Calculated properties

Compound, Symmetry, Functional, Result
monoclinic TaVSe5, No. 6, GGA-PBE, unit cell volume (7 atoms) 232.0 Å³
ScInGa2O6, R3, SevenNet-0+D3(BJ) (machine-learned potential), unit cell volume (hexagonal axes) 332.5 Å³; number of formula units Z 3; volume per atom 11.08 Å³
VNi5, F-43m, r²SCAN, unit cell volume 265.1 Å³; number of formula units Z 4
orthorhombic SrBiO2I, No. 63, PET-OMAD-S (machine-learned potential), unit cell volume (20 atoms) 449.4 Å³; volume per atom 22.47 Å³
triclinic TaPCl10, No. 2, r2SCAN+rVV10, unit cell volume (24 atoms) 618.7 Å³
rocksalt titanium carbide, -, GGA-PBE, unit cell volume (8 atoms) 81.52 Å³
orthorhombic KGeSiH, No. 31, r²SCAN, unit cell volume (8 atoms) 170.2 Å³
triclinic RuAs3, No. 2, r²SCAN, unit cell volume 293.1 Å³; number of atoms in the cell 16
orthorhombic HgCd2F6, No. 71, r2SCAN+rVV10, unit cell volume 238.5 Å³; number of formula units Z 2
triclinic TaV2Ir3Rh3Co3, No. 2, SevenNet-l3i5 (machine-learned potential), unit cell volume (Z = 1) 162.4 Å³
Mn3Sb8, C2/c, r²SCAN, unit cell volume 1160 Å³; number of formula units Z 4
Pb3ZnSTe3, R3m, TPSSh, unit cell volume (hexagonal axes) 880.7 Å³; number of atoms in the cell 24
Au, Fm-3m, r2SCAN+rVV10, unit cell volume 68.92 Å³; number of atoms in the cell 4
orthorhombic CdGePAs, No. 24, DFT-LDA, unit cell volume (16 atoms) 371.5 Å³; volume per atom 23.22 Å³
tetragonal BaIrAgGe, No. 129, r²SCAN, unit cell volume (8 atoms) 199.0 Å³
Ti2NiSi2, P4/mbm, HSE, unit cell volume 136.2 Å³; number of formula units Z 2
monoclinic Ta2PtSe4S2, No. 12, r2SCAN+rVV10, unit cell volume (Z = 2) 387.2 Å³; volume per atom 21.51 Å³
Cs2TlBiBr6, Fm-3m, PET-OMAD-S+D3(BJ) (machine-learned potential), unit cell volume (40 atoms) 1558 Å³
orthorhombic Cs2ZnS2, No. 72, DFT-LDA, unit cell volume (20 atoms) 588.0 Å³
tetragonal Ba2CaScSb2, No. 115, HSE, unit cell volume 211.5 Å³; number of formula units Z 1
orthorhombic CsTa9W4GaBi4, No. 47, r²SCAN, unit cell volume 434.2 Å³; number of formula units Z 1
tetragonal NaAlTe2, No. 122, r²SCAN, unit cell volume 541.4 Å³; number of formula units Z 4
triclinic C7H9N2O4P, No. 2, r2SCAN+rVV10, unit cell volume 435.2 Å³; number of atoms in the cell 46
rocksalt strontium selenide, No. 225, SCAN, unit cell volume (8 atoms) 243.2 Å³